Ga1 N3 Sr3 [R3m] was studied in DFT (r2SCAN), where its E_f equals -0.7 eV per atom.
Cu3 O4 Zn1 [P-4m2] was studied in DFT (r2SCAN), where its E_f equals -1.0 eV per atom.
P7 Ru12 Sr2 [P-6] was studied in DFT (r2SCAN), where its E_f equals -0.7 eV per atom.
Within DFT (r2SCAN), B4 Co6 Hf1 La1 [Pmmm] is found to have an E_f of -0.4 eV per atom.